DFT results

Cu2EuBaTe2F2 [P4mm, #99] by r²SCAN -> electrons per atom (filled shells, F 2p) 5.6, band centre from the valence band top (filled shells, F 2p) -7.03 eV
In2K2GeO6 [C2/m, #12] by r²SCAN -> electrons per atom (filled shells, Ge 4s) 0.7, band centre from the valence band top (filled shells, Ge 4s) -6.67 eV, electrons per atom (filled shells, Ge 4p) 1.0, band centre from the valence band top (filled shells, Ge 4p) -3.63 eV, electrons per atom (filled shells, O 2p) 5.0, band centre from the valence band top (filled shells, O 2p) -1.85 eV
C18H15AlCl3P [P-1] by r2SCAN+rVV10 -> electrons per atom (filled shells, Al 3p) 1.5, electrons per atom (filled shells, C 2p) 3.1, electrons per atom (filled shells, P 3p) 3.0, electrons per atom (filled shells, H 1s) 0.7, band centre from the valence band top (filled shells, H 1s) -5.06 eV, electrons per atom (filled shells, Cl 3p) 5.5
C18H16B2F8N4 [P-1, #2] by r2SCAN+rVV10 -> electrons per atom (filled shells, C 2p) 2.7, band centre from the valence band top (filled shells, C 2p) -4.84 eV, electrons per atom (filled shells, H 1s) 0.7, band centre from the valence band top (filled shells, H 1s) -5.41 eV, electrons per atom (filled shells, B 2p) 0.8, band centre from the valence band top (filled shells, B 2p) -5.83 eV
ZrYS [P4/nmm, #129] by r²SCAN -> electrons per atom (filled shells, Y 4d) 2.0, electrons per atom (filled shells, Zr 4d) 3.0, band centre from the Fermi level (filled shells, Zr 4d) -1.14 eV, electrons per atom (filled shells, S 3p) 4.7, band centre from the Fermi level (filled shells, S 3p) -4.97 eV
C13H10ClNO2 [P1] by r2SCAN+rVV10 -> electrons per atom (filled shells, N 2p) 3.3, band centre from the valence band top (filled shells, N 2p) -5.64 eV, electrons per atom (filled shells, Cl 3p) 5.1, band centre from the valence band top (filled shells, Cl 3p) -3.45 eV
CuPt4Sr2P3 [P-4m2, #115] by r²SCAN -> electrons per atom (filled shells, Pt 5d) 9.0, band centre from the Fermi level (filled shells, Pt 5d) -3.89 eV, electrons per atom (filled shells, Cu 3d) 9.8, band centre from the Fermi level (filled shells, Cu 3d) -2.77 eV, electrons per atom (filled shells, P 3p) 3.8, band centre from the Fermi level (filled shells, P 3p) -4.67 eV
GaRhNi14 [Amm2, #38] by r²SCAN -> electrons per atom (filled shells, Ni 3d) 8.8, band centre from the Fermi level (filled shells, Ni 3d) -2.26 eV, electrons per atom (filled shells, Rh 4d) 8.4, band centre from the Fermi level (filled shells, Rh 4d) -3.21 eV, electrons per atom (filled shells, Ga 4s) 1.2, band centre from the Fermi level (filled shells, Ga 4s) -8.00 eV